Formula; Symmetry; Method; Energy separation ΔE to the next valence band [eV]
Sr3Y2UP6; C2/m; r2SCAN+rVV10; 0.01
BiInSnBr6; P-31c; r2SCAN+rVV10; 0.77
ordered Na0.75Li0.25I; Cmmm; r2SCAN+rVV10; 0.00
NaBaScBr6; P-31c; r2SCAN+rVV10; 0.00
alpha-CaSiN2; -; r²SCAN; 0.00
TlMgSbCl6; P312; r2SCAN+rVV10; 1.22
C5H4ClGeNOS; P2_1/c; r2SCAN+rVV10; 0.00
TmPaN2Se; I4mm; r²SCAN; 0.00
Mg3Te2Se; Cc; r2SCAN+rVV10; 0.00
SiH4Te; Amm2; r2SCAN+rVV10; 1.23
C20H11ClN2O3; P-1; r2SCAN+rVV10; 0.04
BeP2N4; R-3; r²SCAN; 0.33